DFT results

We ran r2SCAN+U on Li$_{2}$CrCl$_{4}$ (C2/m) and found that its volume of the conventional unit cell is 277.9 Å³ and its number of formula units Z is 2.
When GaVO4 (C2/m) is calculated with HSE06, the conventional cell volume is 272.5 Å³, the number of atoms in the cell is 24 and the volume per atom is 11.36 Å³.
When CsRb$_{3}$Hg$_{2}$Sn$_{2}$ (Pm) is calculated with r²SCAN, the cell volume is 344.8 Å³, the number of atoms in the cell is 8 and the volume per atom is 43.10 Å³.
We ran r²SCAN on CoIrP$_{4}$ (P2$_{1}$) and found that its unit cell volume (12 atoms) is 170.3 Å³.
When cadmium telluride is calculated with PBE, the unit-cell volume (8 atoms) is 290.0 Å³.
When MoCu (P4/mmm) is calculated with r²SCAN, the unit-cell volume (Z = 1) is 27.13 Å³ and the volume per atom is 13.56 Å³.
We ran PBE on Co$_{5}$Si$_{2}$B (I4/mcm) and found that its unit cell volume is 322.9 Å³ and its number of formula units Z is 4.
We ran r²SCAN on Sr$_{2}$HgF$_{8}$ (Immm) and found that its unit-cell volume (22 atoms) is 292.4 Å³.
When Hg2SO4 (P2/c) is calculated with r2SCAN+D3(BJ), the unit cell volume (Z = 2) is 232.5 Å³ and the volume per atom is 16.61 Å³.
We ran PET-MAD-S 1.6+D3(BJ) (machine-learned potential) on Ge$_{3}$Si$_{3}$N$_{8}$ (P$\bar{6}$) and found that its volume of the conventional unit cell (14 atoms) is 156.9 Å³ and its volume per atom is 11.20 Å³.
We ran PBE on Sc$_{2}$YAlO$_{6}$ (R3) and found that its unit-cell volume (hexagonal axes, Z = 3) is 353.1 Å³ and its volume per atom is 11.77 Å³.
We ran PET-MAD-S 1.6 (machine-learned potential) on W$_{3}$Mo$_{5}$ (P4mm) and found that its unit cell volume is 127.0 Å³ and its number of atoms in the cell is 8.
When In4N2PAs (I-4) is calculated with r2SCAN+rVV10, the conventional cell volume is 326.5 Å³, the number of atoms in the cell is 16 and the volume per atom is 20.41 Å³.
When Ni$_{3}$Be$_{2}$Sb$_{2}$ (R$\bar{3}$m) is calculated with r2SCAN+rVV10, the unit cell volume (hexagonal axes, Z = 3) is 302.2 Å³.
When L10 TiGa is calculated with PBE, the unit cell volume (Z = 1) is 31.51 Å³ and the volume per atom is 15.76 Å³.
We ran r2SCAN+rVV10 on NaGeBr3 (R3c) and found that its unit cell volume (hexagonal axes, Z = 6) is 887.4 Å³.